We ran r2SCAN+rVV10 on Ba2InAlTe5 (space group Cmc21) and found that its CV at 50 K is 123.3 J/(mol K), its CV at 100 K is 180.0 J/(mol K), its CV at 200 K is 209.7 J/(mol K), its CV at 298 K is 216.9 J/(mol K), its CV at 600 K is 222.3 J/(mol K) and its CV at 1000 K is 224.1 J/(mol K). When Ba6N3HCl2 (space group P-3m1, No. 164) is calculated with r2SCAN+rVV10, the CV at 50 K is 120 J/(mol K), the CV at 100 K is 202 J/(mol K), the CV at 200 K is 256 J/(mol K), the CV at 298 K is 275 J/(mol K), the CV at 600 K is 293 J/(mol K) and the CV at 1000 K is 296 J/(mol K). We ran r²SCAN on Li4RuH6 (space group R-3c, No. 167) and found that its CV at 50 K is 16 J/(mol K), its CV at 100 K is 52 J/(mol K), its CV at 200 K is 108 J/(mol K), its CV at 298 K is 147 J/(mol K), its CV at 600 K is 212 J/(mol K) and its CV at 1000 K is 244 J/(mol K). We ran r²SCAN on CoNi7 (space group Fm-3m, No. 225) and found that its CV at 50 K is 24.8 J/(mol K), its CV at 100 K is 97.6 J/(mol K), its CV at 200 K is 163.2 J/(mol K), its CV at 298 K is 182.4 J/(mol K), its CV at 600 K is 195.2 J/(mol K) and its CV at 1000 K is 197.6 J/(mol K). We ran r²SCAN on NaNdO2 (space group I41/amd) and found that its CV at 50 K is 16.8 J/(mol K), its CV at 100 K is 43.2 J/(mol K), its CV at 200 K is 74.0 J/(mol K), its CV at 298 K is 86.0 J/(mol K), its CV at 600 K is 96.0 J/(mol K) and its CV at 1000 K is 98.4 J/(mol K). When CH5ClNO3PZn (space group P21/c) is calculated with r2SCAN+rVV10, the CV at 50 K is 38 J/(mol K), the CV at 100 K is 78 J/(mol K), the CV at 200 K is 127 J/(mol K), the CV at 298 K is 159 J/(mol K), the CV at 600 K is 222 J/(mol K) and the CV at 1000 K is 264 J/(mol K). We ran r²SCAN on PtGeSe (space group Pca21) and found that its CV at 50 K is 17.4 J/(mol K), its CV at 100 K is 44.7 J/(mol K), its CV at 200 K is 64.8 J/(mol K), its CV at 298 K is 69.9 J/(mol K), its CV at 600 K is 73.5 J/(mol K) and its CV at 1000 K is 74.4 J/(mol K). We ran r2SCAN+U on GaGeMoO6 (space group P4_2nm, No. 102) and found that its CV at 50 K is 12.6 J/(mol K), its CV at 100 K is 50.4 J/(mol K), its CV at 200 K is 119.7 J/(mol K), its CV at 298 K is 160.2 J/(mol K), its CV at 600 K is 204.3 J/(mol K) and its CV at 1000 K is 216.9 J/(mol K). We ran r2SCAN+rVV10 on BaSn2Te3 (space group P-3m1) and found that its CV at 50 K is 100.2 J/(mol K), its CV at 100 K is 133.8 J/(mol K), its CV at 200 K is 145.2 J/(mol K), its CV at 298 K is 147.6 J/(mol K), its CV at 600 K is 149.4 J/(mol K) and its CV at 1000 K is 149.4 J/(mol K). We ran r²SCAN on C15b CaMgNi4 and found that its CV at 50 K is 28.8 J/(mol K), its CV at 100 K is 85.2 J/(mol K), its CV at 200 K is 127.8 J/(mol K), its CV at 298 K is 139.2 J/(mol K), its CV at 600 K is 147.0 J/(mol K) and its CV at 1000 K is 148.8 J/(mol K). When Ru4Al3B2 (space group P4/mmm, No. 123) is calculated with r²SCAN, the CV at 50 K is 20.7 J/(mol K), the CV at 100 K is 76.5 J/(mol K), the CV at 200 K is 152.1 J/(mol K), the CV at 298 K is 184.5 J/(mol K), the CV at 600 K is 213.3 J/(mol K) and the CV at 1000 K is 220.5 J/(mol K). When Cs2RbAs (space group P63/mmc) is calculated with r2SCAN+rVV10, the CV at 50 K is 76.0 J/(mol K), the CV at 100 K is 92.8 J/(mol K), the CV at 200 K is 98.0 J/(mol K), the CV at 298 K is 98.8 J/(mol K), the CV at 600 K is 99.6 J/(mol K) and the CV at 1000 K is 99.6 J/(mol K). When zincochromite (ZnCr2O4) is calculated with r2SCAN+U, the CV at 50 K is 9.8 J/(mol K), the CV at 100 K is 37.8 J/(mol K), the CV at 200 K is 93.1 J/(mol K), the CV at 298 K is 126.0 J/(mol K), the CV at 600 K is 159.6 J/(mol K) and the CV at 1000 K is 168.7 J/(mol K). Measurements on it find a heat capacity of 143.36 J/(mol K) (298 K). We ran r²SCAN on Co2TiSi (space group Fm-3m, No. 225) and found that its CV at 50 K is 8.4 J/(mol K), its CV at 100 K is 39.6 J/(mol K), its CV at 200 K is 75.6 J/(mol K), its CV at 298 K is 87.6 J/(mol K), its CV at 600 K is 96.4 J/(mol K) and its CV at 1000 K is 98.4 J/(mol K). When Sr2SnSe3F2 (space group Pnma, No. 62) is calculated with r²SCAN, the CV at 50 K is 70.4 J/(mol K), the CV at 100 K is 134.4 J/(mol K), the CV at 200 K is 177.6 J/(mol K), the CV at 298 K is 188.8 J/(mol K), the CV at 600 K is 196.8 J/(mol K) and the CV at 1000 K is 198.4 J/(mol K). When Nowotny–Juza LiZnAs is calculated with r²SCAN, the CV at 50 K is 17.1 J/(mol K), the CV at 100 K is 40.2 J/(mol K), the CV at 200 K is 60.9 J/(mol K), the CV at 298 K is 67.8 J/(mol K), the CV at 600 K is 72.9 J/(mol K) and the CV at 1000 K is 74.1 J/(mol K). When B2 RuAl is calculated with r²SCAN, the CV at 50 K is 6.8 J/(mol K), the CV at 100 K is 22.0 J/(mol K), the CV at 200 K is 38.6 J/(mol K), the CV at 298 K is 44.2 J/(mol K), the CV at 600 K is 48.4 J/(mol K) and the CV at 1000 K is 49.4 J/(mol K). When BaMnAsF (space group P4/nmm, No. 129) is calculated with r²SCAN, the CV at 50 K is 30.4 J/(mol K), the CV at 100 K is 64.8 J/(mol K), the CV at 200 K is 88.0 J/(mol K), the CV at 298 K is 94.4 J/(mol K), the CV at 600 K is 98.4 J/(mol K) and the CV at 1000 K is 99.2 J/(mol K). We ran r²SCAN on Cs2NaTlF6 (space group Fm-3m) and found that its CV at 50 K is 87 J/(mol K), its CV at 100 K is 157 J/(mol K), its CV at 200 K is 212 J/(mol K), its CV at 298 K is 230 J/(mol K), its CV at 600 K is 244 J/(mol K) and its CV at 1000 K is 248 J/(mol K). When AgIn3P2Te2 (space group P-4m2, No. 115) is calculated with r2SCAN+rVV10, the CV at 50 K is 81.6 J/(mol K), the CV at 100 K is 134.4 J/(mol K), the CV at 200 K is 175.2 J/(mol K), the CV at 298 K is 188.0 J/(mol K), the CV at 600 K is 196.8 J/(mol K) and the CV at 1000 K is 198.4 J/(mol K). We ran r²SCAN on monoclinic LaTaO4 (space group P2_1/c, No. 14) and found that its CV at 50 K is 22.8 J/(mol K), its CV at 100 K is 54.0 J/(mol K), its CV at 200 K is 96.0 J/(mol K), its CV at 298 K is 117.6 J/(mol K), its CV at 600 K is 139.8 J/(mol K) and its CV at 1000 K is 145.8 J/(mol K). We ran r2SCAN+U on MgVF4 (space group Cmmm, No. 65) and found that its CV at 50 K is 14.4 J/(mol K), its CV at 100 K is 49.8 J/(mol K), its CV at 200 K is 100.2 J/(mol K), its CV at 298 K is 123.0 J/(mol K), its CV at 600 K is 142.2 J/(mol K) and its CV at 1000 K is 147.0 J/(mol K). We ran r2SCAN+rVV10 on HgCdS2 (space group I-42d, No. 122) and found that its CV at 50 K is 40.0 J/(mol K), its CV at 100 K is 63.2 J/(mol K), its CV at 200 K is 86.0 J/(mol K), its CV at 298 K is 93.2 J/(mol K), its CV at 600 K is 98.0 J/(mol K) and its CV at 1000 K is 99.2 J/(mol K).